DFT results

At the PET-MAD level, a Co3 Mg1 P4 Tc3(20-21) slab (P-6m2) shows a transition-state energy for splitting N2 by a learned potential, which relaxed the structures of 0.47 eV, an adsorption energy of whole N2 by a learned potential, which relaxed the structures of -1.21 eV and an energy of N2's fragments side by side by a learned potential, which relaxed the structures of -1.55 eV.